| Crystal | Symmetry | System | Theory | Electronic density of states near the Fermi level (within about 0.2 eV) [states/eV per atom] |
|---|---|---|---|---|
| MgZrCu | P4/nmm | lattice parameters set to MgZrAg values | r²SCAN+SOC | 0.415 |
| TiRh | - | (001) film, about 8 Å thick, with Ir for the outermost Rh | DFT-PBEsol | 0.792 |